Within PBEsol+D3(BJ)+SOC, CeN (space group #225) (-1% biaxial strain in the (111) plane) is found to have a density of states within about 0.2 eV of the Fermi level of 1.490 states/eV per atom and a mean Fermi velocity of 1.923 10⁵ m/s. Within r2SCAN+rVV10 shifted to the HSE06 gap, TlRbI2 (space group #166) is found to have a refractive index at 589 nm (across c) of 2.08 and a refractive index at 589 nm (along c) of 2.05. Within PBEsol, GaCdLiTe3 (space group #8) is found to have a transverse speed of sound in a polycrystal of 1.551 km/s and an elastic Debye temperature of 165.2 K. Ga2Mg3La (space group #71) was studied in r2SCAN, where its reflectance (450 nm) equals 63 %, its reflectance (550 nm) equals 63 %, its reflectance (633 nm) equals 60 % and its reflectance (650 nm) equals 59 %. Within r2SCAN+DMFT at 600 K with a fixed double counting, paramagnetic, CoNi5S8 (space group #166) (double counting: fixed, bands: r2scan, kelvin: 600) is found to have a paramagnet's gap by DMFT of 0.0 eV. Within r2SCAN+rVV10, Pa2CaS6 (space group #162) is found to have an energy above hull of 58 meV/atom, a cohesive energy of 5.70 eV/atom, a density of 4.76 g/cm³ and a formation energy with spin-orbit coupling of -1.893 eV/atom. BiAl5Ba5 (space group #187) was studied in r2SCAN, where its plasma frequency equals 0.87 eV, its rms Fermi velocity equals 2.37 ×10⁵ m/s, its resistivity times mean free path equals 161 ×10⁻¹⁶ Ω m², its lowest plasma frequency equals 0.78 eV, its highest plasma frequency equals 0.92 eV and its resistivity times mean free path along best axis equals 153 ×10⁻¹⁶ Ω m². Al4Au3RhLa2 (space group #115) was studied in r2SCAN, where its mean Bader charge (La) equals 1.60 e, its mean Bader charge (Rh) equals -1.76 e, its mean Bader charge (Au) equals -2.62 e and its mean Bader charge (Al) equals 1.60 e. Within r2SCAN with HSE06 band edges, a Sb monovacancy in RuTaSb (space group #216) (remark: further charges may be stable) is found to have a unpaired electrons (charge +1) of 0.00, a unpaired electrons (charge 0) of 1, a unpaired electrons (charge -1) of 2 and a unpaired electrons (charge -2) of 1. TaFe4Pd (space group F-43m) was studied in r2SCAN, where its states at the Fermi level per eV per atom of its element (Ta 5d) equals 0.51, its states at the Fermi level per eV per atom of its element (Fe 3d) equals 0.24 and its states at the Fermi level per eV per atom of its element (Pd 4d) equals 0.11. Y2RuAu (space group P4/mmm) was studied in r2SCAN, where its states at the Fermi level per eV per atom of its element (Y 4d) equals 0.45, its states at the Fermi level per eV per atom of its element (Ru 4d) equals 0.52 and its states at the Fermi level per eV per atom of its element (Au 5d) equals 0.098. Au3Mg6Ba (space group #11) was studied in r2SCAN, where its states at Fermi level with spin-orbit coupling equals 0.42 per eV per atom. Within r2SCAN, CaMgTe2O6 (space group #15) is found to have a field gradient Vzz (Ca) of 4.70 ×10²¹ V/m², a field gradient's asymmetry (Ca) of 0.31, a quadrupole coupling size (Ca) of 4.64 MHz, a highest NQR line (Ca) of 0.983 MHz, a field gradient Vzz (Mg) of 1.76 ×10²¹ V/m² and a field gradient's asymmetry (Mg) of 0.44. Within r2SCAN+rVV10, CsCl-type ErMg (100) on orthorhombic TiGe2 (010) is found to have a work of separation of 2.83 J/m², a shortest distance across of 2.75 Å and a contact potential of -1.55 eV. Within r2SCAN with HSE06 band edges, Ti vacancy in PbTi2O6 (space group C2/m) is found to have a transition level above valence band (+1/0) of 1.50 eV, a transition level below conduction band (+1/0) of 0.73 eV, a transition level above valence band (0/-1) of 1.52 eV, a transition level below conduction band (0/-1) of 0.71 eV, a transition level above valence band (-1/-2) of 1.94 eV and a transition level below conduction band (-1/-2) of 0.28 eV. Within r2SCAN+U+rVV10, Cs2MnAuCl6 (space group I4/mmm) is found to have a site moments (Mn) of 4.24 μB and a site moments (Au) of -0.36 μB. TiO2 (space group #12) was studied in r2SCAN, where its bulk over shear modulus equals 2.52, its longitudinal sound speed equals 8.09 km/s, its transverse sound speed equals 4.12 km/s, its mean sound speed equals 4.62 km/s, its Debye temperature equals 619 K and its minimum lattice thermal conductivity equals 1.8 W/(m K). In the lab, TiO2 (rutile, P42/mnm) shows a longitudinal speed of sound of 9.21 km/s (isotropic polycrystalline average), a transverse speed of sound of 5.04 km/s and a Debye temperature of 760 K. Cu4LiNi7 (space group #25) was studied in HSE06 (remark: doubtful: it includes the strain energy of another functional's geometry), where its formation energy equals 0.01 eV/atom. Within r2SCAN+rVV10, C10H28ClN5O11S (space group #5) is found to have a mean Bader basin volume (C) of 7.1 Å³, a mean Bader basin volume (H) of 4.4 Å³, a mean Bader basin volume (O) of 16.3 Å³, a mean Bader basin volume (N) of 11.1 Å³, a mean Bader basin volume (S) of 3.6 Å³ and a mean Bader basin volume (Cl) of 35.9 Å³. Within PBEsol+DMFT at 600 K with a fixed double counting, paramagnetic, Ni5Fe4 (space group #139) is found to have a paramagnet's gap by DMFT of 0.0 eV, a largest instantaneous local moment along one axis by DMFT of 2.61 μB and a paramagnet's largest lasting local moment along one axis by DMFT of 2.26 μB. CeAg2K3Cl9 (space group #164) was studied in r2SCAN+rVV10 shifted to the HSE06 gap, where its refractive index at long wavelengths equals 2.22, its electronic permittivity equals 4.91, its refractive index at 589 nm equals 1.20, its birefringence at long wavelengths equals 0.139, its birefringence at 589 nm equals 0.125 and its onset of direct absorption at 1 per μm equals 1.41 eV. Within PBE0, cubic NaClO3 is found to have an elastic constant C33 of 47.6 GPa, an elastic constant C44 of 12.3 GPa and an elastic constant C66 of 12.3 GPa. In experiments on it, the C44 is 11.6 GPa (cubic, single crystal, 298 K). Ni4PtCoMn4 (space group #83) was studied in r2SCAN+rVV10 (remark: not the ground state; doubtful: it relaxed to a cell whose proportions differ from the given one's by over 8%), where its volume equals 12.4 Å³/atom. Within r2SCAN, Zn8Ag2Ir (space group #71) is found to have a field gradient Vzz (Ag) of 3.91 ×10²¹ V/m² and a field gradient's asymmetry (Ag) of 0.90. W2O3I4 (space group #10) was studied in r2SCAN+U+rVV10, where its log moment slope with log volume equals 0.28 and its hydrostatic bulk modulus equals 31.7 GPa. AuAgPtPd (space group #160) was studied in r2SCAN, where its reflectance (450 nm) equals 59 %, its reflectance (550 nm) equals 66 %, its reflectance (633 nm) equals 69 % and its reflectance (650 nm) equals 70 %. Within r2SCAN+rVV10, MgNa2H4 (space group #139) is found to have a volume of 12.0 Å³/atom. CuYKSe3 (space group #11) was studied in r2SCAN+rVV10, where its unscreened plasma energy of free electrons equals 1.76 eV, its least unscreened plasma energy over polarisations equals 0.78 eV, its lowest plasmon equals 1.29 eV, its width of clear window above plasmon equals 0.00 eV, its sunlight absorbed by an opaque piece equals 79 % and its daylight through a 10 nm film equals 84 %. Within r2SCAN, Sn2PtOsNb2 (space group #122) is found to have an energy above hull of 0.0 meV/atom, a cohesive energy of 6.02 eV/atom, a density of 11.11 g/cm³ and a formation energy with spin-orbit coupling of -0.484 eV/atom. Within r2SCAN with HSE06's shift, a-Ge22Sn12Te66 (remark: a learned potential made the glass) is found to have a refractive index at 1550 nm of 4.852. Within r2SCAN, TiMgN2 (space group #62) (at 600 K) is found to have a lattice thermal conductivity of 9.7 W/(m K), an isotopically pure lattice thermal conductivity of 9.8 W/(m K), a lattice thermal conductivity in 100 nm grains of 6.7 W/(m K), a lattice thermal diffusivity of 3.0 mm²/s, an isochoric heat capacity of 3.28 MJ/(m³ K) and a heat capacity weighted anharmonic linewidth percent of frequency of 4.0. Sn4Cu3 (space group #12) was studied in r2SCAN, where its reflectance (450 nm) equals 71 %, its reflectance (550 nm) equals 77 %, its reflectance (633 nm) equals 78 % and its reflectance (650 nm) equals 78 %.